Calculated properties

Task: estimate the r2SCAN+rVV10 result for InPSe₃S [P1, triclinic] (T = 600 K).
Answer: 3rd-order/2nd-order force ratio in percent for thermal displacements with classical statistics 25, percent of heat-carrying phonon scattering due to four-phonon processes 22 and Wigner coherence term as a percentage of total κL 6

Q: What does r2SCAN+rVV10 give for GaAl3Sb4 [P-43m] (at 300 K)?
A: The 3rd-order/2nd-order force ratio in percent for thermal displacements with classical statistics is 17, the percent of heat-carrying phonon scattering due to four-phonon processes is 17 and the Wigner coherence term as a percentage of total κL is 0.00.

Q: What does r2SCAN+U give for PtNiSr₃O₆ [R3̄c, rhombohedral] (T = 300 K)?
A: The 3rd-order/2nd-order force ratio in percent for thermal displacements with classical statistics is 15, the percent of heat-carrying phonon scattering due to four-phonon processes is 7 and the Wigner coherence term as a percentage of total κL is 16.

Task: estimate the r2SCAN meta-GGA result for Cr₃RbS₅ [C2/m, monoclinic] (T = 300 K).
Answer: 3rd-order/2nd-order force ratio in percent for thermal displacements with classical statistics 16, percent of heat-carrying phonon scattering due to four-phonon processes 8 and Wigner coherence term as a percentage of total κL 3

Q: What does r2SCAN+rVV10 give for C₈H₁₀O₈P₂U [P2₁/c, monoclinic] (T = 300 K)?
A: The 3rd-order/2nd-order force ratio in percent for thermal displacements with classical statistics is 14, the percent of heat-carrying phonon scattering due to four-phonon processes is 31 and the Wigner coherence term as a percentage of total κL is 53.

Q: What does r2SCAN meta-GGA give for DySCl [P2₁/c, monoclinic] (T = 600 K)?
A: The 3rd-order/2nd-order force ratio in percent for thermal displacements with classical statistics is 25, the percent of heat-carrying phonon scattering due to four-phonon processes is 17 and the Wigner coherence term as a percentage of total κL is 17.

Q: What does r2SCAN meta-GGA give for GdCs₃Sb₂O₆ [P3̄m1, trigonal] (T = 600 K)?
A: The 3rd-order/2nd-order force ratio in percent for thermal displacements with classical statistics is 30, the percent of heat-carrying phonon scattering due to four-phonon processes is 19 and the Wigner coherence term as a percentage of total κL is 18.

Q: What does r2SCAN meta-GGA give for Mo₂AgLaO₈ [I4̄, tetragonal] (T = 300 K)?
A: The 3rd-order/2nd-order force ratio in percent for thermal displacements with classical statistics is 15, the percent of heat-carrying phonon scattering due to four-phonon processes is 14 and the Wigner coherence term as a percentage of total κL is 21.

Q: What does r2SCAN+rVV10 give for MgBiO₂F [P4mm, tetragonal] (T = 600 K)?
A: The 3rd-order/2nd-order force ratio in percent for thermal displacements with classical statistics is 21, the percent of heat-carrying phonon scattering due to four-phonon processes is 25 and the Wigner coherence term as a percentage of total κL is 11.

Q: What does r2SCAN meta-GGA give for WYB₄ [Pbam, orthorhombic] (T = 600 K)?
A: The 3rd-order/2nd-order force ratio in percent for thermal displacements with classical statistics is 16, the percent of heat-carrying phonon scattering due to four-phonon processes is 3 and the Wigner coherence term as a percentage of total κL is 2.

Q: What does r2SCAN meta-GGA give for GaCa₃N₃ [Cmcm, orthorhombic] (T = 600 K)?
A: The 3rd-order/2nd-order force ratio in percent for thermal displacements with classical statistics is 23, the percent of heat-carrying phonon scattering due to four-phonon processes is 13 and the Wigner coherence term as a percentage of total κL is 19.

Task: estimate the r2SCAN meta-GGA result for Tl₃PO₄ [P6₃, hexagonal] (T = 300 K).
Answer: 3rd-order/2nd-order force ratio in percent for thermal displacements with classical statistics 16

Q: What does r2SCAN+U give for FeMgP₂O₇ [P1̄, triclinic] (T = 600 K)?
A: The 3rd-order/2nd-order force ratio in percent for thermal displacements with classical statistics is 19, the percent of heat-carrying phonon scattering due to four-phonon processes is 16 and the Wigner coherence term as a percentage of total κL is 25.

Task: estimate the r2SCAN meta-GGA result for AlBa₃N₃ [P6₃/m, hexagonal] (T = 300 K).
Answer: 3rd-order/2nd-order force ratio in percent for thermal displacements with classical statistics 19, percent of heat-carrying phonon scattering due to four-phonon processes 9 and Wigner coherence term as a percentage of total κL 8

Q: What does r2SCAN meta-GGA give for GaMgAgF₆ [P3̄1c, trigonal] (T = 300 K)?
A: The 3rd-order/2nd-order force ratio in percent for thermal displacements with classical statistics is 20, the percent of heat-carrying phonon scattering due to four-phonon processes is 16 and the Wigner coherence term as a percentage of total κL is 16.

Task: estimate the r2SCAN+rVV10 result for Al₂GaBiS₆ [C2/c, monoclinic] (T = 300 K).
Answer: 3rd-order/2nd-order force ratio in percent for thermal displacements with classical statistics 18, percent of heat-carrying phonon scattering due to four-phonon processes 11 and Wigner coherence term as a percentage of total κL 13